According to DFT (PBEsol), MnP-type chromium arsenide has a conventional cell volume (8 atoms) of 115.7 Å³.